Simulation summary

With r2SCAN, we obtain for Au11 Ga1 Y1 [C2/m] a reflectance at 450 nm of 50 %, a reflectance at 550 nm of 63 %, a reflectance at 633 nm of 69 % and a reflectance at 650 nm of 70 %.

With r2SCAN, we obtain for La1 Ru2 Zn3 [P6/mmm] a reflectance at 450 nm of 58 %, a reflectance at 550 nm of 62 %, a reflectance at 633 nm of 69 % and a reflectance at 650 nm of 69 %.

With r2SCAN, we obtain for In2 Nb1 Ti3 [P4/mmm] a reflectance at 450 nm of 48 %, a reflectance at 550 nm of 52 %, a reflectance at 633 nm of 54 % and a reflectance at 650 nm of 54 %.

Calculations on Bi3 La4 O2 Sr2 [I4/mmm] with r2SCAN+rVV10 yield a reflectance at 450 nm of 39 %, a reflectance at 550 nm of 33 %, a reflectance at 633 nm of 26 % and a reflectance at 650 nm of 25 %.